With r²SCAN, we obtain for Fe2Rh5Ir2 in P-1 a bulk resistivity times mean free path along the axis where the product is largest of 14.3 ×10⁻¹⁶ Ω m².
With r²SCAN, we obtain for Ba3YRh2O9 in P-3m1, no. 164 a bulk resistivity times mean free path along the axis where the product is largest of 60.7 ×10⁻¹⁶ Ω m² and a charge-current spin polarization Pj of -100 %.